1. Sc4Cu2Ga5 (space group P2/m, No. 10): r²SCAN distance to the convex hull 121 meV per atom, E_coh 3.96 eV atom⁻¹, total DOS at the Fermi energy 0.64 per eV per atom, γ_band 16.6 mJ/(mol K²), crystallographic density Dx 5.67 g cm⁻³
2. HfNiRhAl (space group F-43m): r²SCAN distance to the convex hull 54 meV per atom, E_coh 5.83 eV atom⁻¹, total DOS at the Fermi energy 0.31 per eV per atom, γ_band 2.96 mJ/(mol K²), crystallographic density Dx 10.37 g cm⁻³, formation energy with SOC -0.822 eV atom⁻¹
3. Sr2Au4In2Ga (space group I4/mmm, No. 139): r²SCAN distance to the convex hull 127 meV per atom, E_coh 3.31 eV atom⁻¹, total DOS at the Fermi energy 0.35 per eV per atom, γ_band 7.29 mJ/(mol K²), crystallographic density Dx 9.64 g cm⁻³, formation energy with SOC -0.535 eV atom⁻¹
4. La2IrZn7 (space group P-4m2, No. 115): r²SCAN distance to the convex hull 60 meV per atom, E_coh 2.91 eV atom⁻¹, total DOS at the Fermi energy 0.52 per eV per atom, γ_band 12.3 mJ/(mol K²), crystallographic density Dx 8.07 g cm⁻³, formation energy with SOC -0.375 eV atom⁻¹
5. Sc6Co2Pd (space group Immm): r²SCAN distance to the convex hull 39 meV per atom, E_coh 4.51 eV atom⁻¹, total DOS at the Fermi energy 0.90 per eV per atom, γ_band 19.17 mJ/(mol K²), crystallographic density Dx 4.78 g cm⁻³
6. Ni2TaGa (space group P63/mmc, No. 194): r²SCAN distance to the convex hull 0.0 meV per atom, E_coh 5.43 eV atom⁻¹, total DOS at the Fermi energy 0.57 per eV per atom, γ_band 5.36 mJ/(mol K²), crystallographic density Dx 11.51 g cm⁻³, formation energy with SOC -0.404 eV atom⁻¹
7. La5GaBi2 (space group Pbam, No. 55): r2SCAN+rVV10 distance to the convex hull 7 meV per atom, E_coh 4.52 eV atom⁻¹, total DOS at the Fermi energy 0.83 per eV per atom, γ_band 15.68 mJ/(mol K²), crystallographic density Dx 7.34 g cm⁻³, formation energy with SOC -0.851 eV atom⁻¹
8. CaY2InN (space group P4/mmm, No. 123): r²SCAN distance to the convex hull 13 meV per atom, E_coh 4.61 eV atom⁻¹, total DOS at the Fermi energy 0.08 per eV per atom, γ_band 0.95 mJ/(mol K²), crystallographic density Dx 5.10 g cm⁻³
9. La2Ru2Ga3 (space group P-1, No. 2): r²SCAN distance to the convex hull 50 meV per atom, E_coh 4.71 eV atom⁻¹, total DOS at the Fermi energy 0.48 per eV per atom, γ_band 7.91 mJ/(mol K²), crystallographic density Dx 8.00 g cm⁻³
10. MnNi3Zn4 (space group Immm, No. 71): r²SCAN distance to the convex hull 39 meV per atom, E_coh 3.09 eV atom⁻¹, total DOS at the Fermi energy 0.30 per eV per atom, γ_band 5.76 mJ/(mol K²), crystallographic density Dx 8.35 g cm⁻³
11. MnIr5Ga4 (space group P4/mmm): r²SCAN distance to the convex hull 22 meV per atom, E_coh 5.48 eV atom⁻¹, total DOS at the Fermi energy 0.17 per eV per atom, γ_band 4.1 mJ/(mol K²), crystallographic density Dx 15.47 g cm⁻³, formation energy with SOC -0.435 eV atom⁻¹
12. Heusler Cu2ZnAl: r²SCAN distance to the convex hull 12 meV per atom, E_coh 3.39 eV atom⁻¹, total DOS at the Fermi energy 0.17 per eV per atom, γ_band 1.64 mJ/(mol K²), crystallographic density Dx 7.21 g cm⁻³
13. Ti6RuAl (space group C2/m, No. 12): r²SCAN distance to the convex hull 70 meV per atom, E_coh 5.04 eV atom⁻¹, total DOS at the Fermi energy 0.92 per eV per atom, γ_band 17.44 mJ/(mol K²), crystallographic density Dx 5.32 g cm⁻³
14. Ag3Al7 (space group P-1): r²SCAN distance to the convex hull 37 meV per atom, E_coh 3.36 eV atom⁻¹, total DOS at the Fermi energy 0.31 per eV per atom, γ_band 7.3 mJ/(mol K²), crystallographic density Dx 5.21 g cm⁻³
15. Sr3Pt2Ge4 (space group C2/m, No. 12): r²SCAN distance to the convex hull 17 meV per atom, E_coh 4.45 eV atom⁻¹, total DOS at the Fermi energy 0.31 per eV per atom, γ_band 6.48 mJ/(mol K²), crystallographic density Dx 7.08 g cm⁻³, formation energy with SOC -0.853 eV atom⁻¹
16. Ba4Pt3Ge (space group Pmm2, No. 25): r²SCAN distance to the convex hull 79 meV per atom, E_coh 4.43 eV atom⁻¹, total DOS at the Fermi energy 0.41 per eV per atom, γ_band 7.68 mJ/(mol K²), crystallographic density Dx 8.06 g cm⁻³, formation energy with SOC -0.760 eV atom⁻¹
17. Y2Fe5C4 (space group Fmmm): r²SCAN distance to the convex hull 200 meV per atom, E_coh 5.66 eV atom⁻¹, total DOS at the Fermi energy 0.49 per eV per atom, γ_band 12.6 mJ/(mol K²), crystallographic density Dx 6.93 g cm⁻³
18. Ni6S5 (space group Cmc21, No. 36): r²SCAN distance to the convex hull 64 meV per atom, E_coh 4.28 eV atom⁻¹, total DOS at the Fermi energy 0.48 per eV per atom, γ_band 12.4 mJ/(mol K²), crystallographic density Dx 5.48 g cm⁻³
19. SrVGe3 (space group P63/mmc, No. 194): r²SCAN distance to the convex hull 70 meV per atom, E_coh 4.03 eV atom⁻¹, total DOS at the Fermi energy 0.38 per eV per atom, γ_band 4.40 mJ/(mol K²), crystallographic density Dx 6.00 g cm⁻³
20. Pd6Sn2P (space group P-62m): r²SCAN distance to the convex hull 4 meV per atom, E_coh 4.37 eV atom⁻¹, total DOS at the Fermi energy 0.19 per eV per atom, γ_band 3.96 mJ/(mol K²), crystallographic density Dx 10.41 g cm⁻³, formation energy with SOC -0.532 eV atom⁻¹
21. Mn2Pd3Pt3 (space group Pmmm, No. 47): r²SCAN distance to the convex hull 0.0 meV per atom, E_coh 4.92 eV atom⁻¹, total DOS at the Fermi energy 0.84 per eV per atom, γ_band 15.84 mJ/(mol K²), crystallographic density Dx 14.16 g cm⁻³, formation energy with SOC -0.430 eV atom⁻¹
22. InVBr4 (space group C2/m, No. 12): r2SCAN+U+rVV10 distance to the convex hull 91 meV per atom, total DOS at the Fermi energy 0.08 per eV per atom, γ_band 1.14 mJ/(mol K²), crystallographic density Dx 4.69 g cm⁻³
23. ScTiRuRh (space group P4mm, No. 99): r²SCAN distance to the convex hull 76 meV per atom, E_coh 5.99 eV atom⁻¹, total DOS at the Fermi energy 0.25 per eV per atom, γ_band 2.36 mJ/(mol K²), crystallographic density Dx 7.96 g cm⁻³
24. Pd5AgGa3 (space group P63/mcm, No. 193): r²SCAN distance to the convex hull 57 meV per atom, E_coh 4.06 eV atom⁻¹, total DOS at the Fermi energy 0.34 per eV per atom, γ_band 7.11 mJ/(mol K²), crystallographic density Dx 10.48 g cm⁻³
25. La5Ni6In11 (space group Cmmm, No. 65): r²SCAN distance to the convex hull 0.0 meV per atom, E_coh 3.88 eV atom⁻¹, total DOS at the Fermi energy 0.33 per eV per atom, γ_band 17.4 mJ/(mol K²), crystallographic density Dx 7.94 g cm⁻³
26. Hf5Mn4Ir (space group P4/mmm, No. 123): r²SCAN distance to the convex hull 120 meV per atom, E_coh 5.42 eV atom⁻¹, total DOS at the Fermi energy 0.71 per eV per atom, γ_band 16.8 mJ/(mol K²), crystallographic density Dx 13.06 g cm⁻³, formation energy with SOC -0.249 eV atom⁻¹
27. WPd2 (space group Immm): r²SCAN distance to the convex hull 43 meV per atom, E_coh 5.43 eV atom⁻¹, total DOS at the Fermi energy 0.55 per eV per atom, γ_band 3.87 mJ/(mol K²), crystallographic density Dx 14.81 g cm⁻³, formation energy with SOC -0.025 eV atom⁻¹
28. MnNbS4 (space group C2/m, No. 12): r2SCAN+rVV10 distance to the convex hull 74 meV per atom, E_coh 4.71 eV atom⁻¹, total DOS at the Fermi energy 0.32 per eV per atom, γ_band 4.56 mJ/(mol K²), crystallographic density Dx 3.94 g cm⁻³
29. LaLuNi2Al4 (space group Amm2): r²SCAN distance to the convex hull 45 meV per atom, E_coh 4.59 eV atom⁻¹, total DOS at the Fermi energy 0.48 per eV per atom, γ_band 9.12 mJ/(mol K²), crystallographic density Dx 6.09 g cm⁻³
30. ScPt2ZnGa2 (space group P-3m1): r²SCAN distance to the convex hull 75 meV per atom, E_coh 4.56 eV atom⁻¹, total DOS at the Fermi energy 0.41 per eV per atom, γ_band 5.76 mJ/(mol K²), crystallographic density Dx 11.01 g cm⁻³, formation energy with SOC -0.785 eV atom⁻¹
31. ZrNb5C6 (space group C2/m, No. 12): r²SCAN distance to the convex hull 9 meV per atom, E_coh 7.66 eV atom⁻¹, total DOS at the Fermi energy 0.34 per eV per atom, γ_band 9.6 mJ/(mol K²), crystallographic density Dx 7.55 g cm⁻³
32. La2AuGe (space group Fm-3m, No. 225): r²SCAN distance to the convex hull 110 meV per atom, E_coh 4.63 eV atom⁻¹, total DOS at the Fermi energy 0.53 per eV per atom, γ_band 5.00 mJ/(mol K²), crystallographic density Dx 8.46 g cm⁻³, formation energy with SOC -0.833 eV atom⁻¹